Simulation summary

crystal & space group & method & remark & result \\
\hline
orthorhombic Lu$_2$Mn$_3$NiSi$_4$ (lutetium manganese nickel silicide) & C222, no. 21 & MACE-MPA-0 (machine-learned potential) & - & volume of the unit cell (Z = 2) 303.1 Å³; volume per atom 15.15 Å³ \\
Cs2HgNiBr6 & Fm-3m & r²SCAN+rVV10 & - & volume of the conventional unit cell (Z = 4) 1225 Å³ \\
cubic Cu$_6$MoO$_8$ (copper molybdenum oxide) & Pm$\bar{3}$, no. 200 & DFT (r2SCAN) & - & conventional cell volume (15 atoms) 160.3 Å³ \\
In4PAs2Sb & I-42m & DFT (r2SCAN) & - & cell volume 466.1 Å³; number of formula units Z 2; volume per atom 29.13 Å³ \\
monoclinic La$_3$Y$_3$Bi$_3$Te$_2$Se & Cm, no. 8 & PET-MAD-S 1.6 (machine-learned potential) & - & unit cell volume 766.5 Å³; number of atoms in the cell 24 \\
tetragonal CeC2 & I4/mmm & DFT (PBE) & - & unit cell volume 89.88 Å³; number of formula units Z 2; volume per atom 14.98 Å³ \\
orthorhombic intermetallic Pd$_2$Cu$_3$Ga$_8$ & Cmmm, no. 65 & PET-OMat-S (machine-learned potential) & doubtful: it relaxed to a cell whose proportions differ from the given one's by over 8% & conventional cell volume 429.3 Å³; number of atoms in the cell 26 \\
Nb2Ni7 & C2/m & DFT (r2SCAN) & - & volume of the unit cell 213.8 Å³; number of formula units Z 2 \\
orthorhombic CsAlSO & Imma, no. 74 & DFT (PBE) & - & unit cell volume 393.5 Å³; number of atoms in the cell 16 \\
trigonal Sb(SO$_4$)$_2$ & P$\bar{3}$m1, no. 164 & r²SCAN+rVV10 & - & unit-cell volume 144.7 Å³; number of atoms in the cell 11 \\
CdZnSeS & R3m & DFT (PBEsol) & - & unit cell volume (hexagonal axes) 282.0 Å³; number of atoms in the cell 12 \\
W4MoC5 & P-6m2 & DFT (r2SCAN) & - & conventional cell volume 104.0 Å³; number of formula units Z 1; volume per atom 10.40 Å³ \\
monoclinic intermetallic NiAgCu$_2$ & P2/m, no. 10 & EAM (force field) & - & volume of the conventional unit cell 53.36 Å³; number of atoms in the cell 4 \\
orthorhombic Sc$_2$AlInN$_4$ (scandium aluminum indium nitride) & Pmmm, no. 47 & DFT (LDA) & - & conventional cell volume 84.65 Å³; number of formula units Z 1; volume per atom 10.58 Å³ \\
orthorhombic ordered In$_{0.25}$Al$_{0.25}$Ga$_{0.5}$Sb$_{0.25}$As$_{0.75}$ & Pmm2, no. 25 & DFT (PBEsol) & - & cell volume V 204.7 Å³; number of atoms in the cell 8 \\
monoclinic Ba$_2$Hf$_3$O$_8$ (barium hafnium oxide) & C2/m, no. 12 & SevenNet-0 (machine-learned potential) & - & volume of the unit cell 435.2 Å³; number of formula units Z 2 \\
fluorite-type MgF2 & Fm-3m & r²SCAN+rVV10 & - & cell volume (12 atoms) 117.0 Å³ \\
trigonal ordered Ga$_{0.5}$Al$_{0.5}$P & P3m1, no. 156 & DFT (PBE) & - & cell volume 83.46 Å³; number of atoms in the cell 4 \\
monoclinic ZrSe$_2$I$_2$ & C2/m, no. 12 & rVV10 & - & unit cell volume 657.9 Å³; number of atoms in the cell 20 \\
LuGaAl2 & P4/mmm & DFT (r2SCAN) & - & cell volume V (4 atoms) 71.40 Å³ \\
AlGa3P2Bi2 & C2 & DFT (PBEsol) & - & unit cell volume 402.7 Å³; number of formula units Z 2; volume per atom 25.17 Å³ \\
triclinic BaGa$_2$GeTe$_6$ & P1, no. 1 & DFT (r2SCAN) & - & unit cell volume (10 atoms) 349.5 Å³; volume per atom 34.95 Å³ \\
monoclinic Cs$_3$TbDy$_2$Se$_6$ (cesium terbium dysprosium selenide) & C2/m, no. 12 & r²SCAN+rVV10 & - & cell volume V (Z = 2) 764.9 Å³ \\
Ti2VW & Fm-3m & DFT (r2SCAN) & - & unit-cell volume (16 atoms) 254.6 Å³ \\